Simulation summary

Mo1 Pd1 Zr2 (No. 123) was studied in rev-vdW-DF2, where its cell volume V (4 atoms) equals 73.38 Å³.

Within PBEsol, NbInSn (Cmcm) is found to have a cell volume of 243.5 Å³ and a number of formula units Z of 4.

TaCr7 (I4/mmm) was studied in AM05, where its unit cell volume (Z = 2) equals 190.9 Å³.

Al1 Li1 N8 Si3 W2 (No. 11) was studied in r2SCAN, where its unit cell volume (Z = 2) equals 301.5 Å³ and its volume per atom equals 10.05 Å³.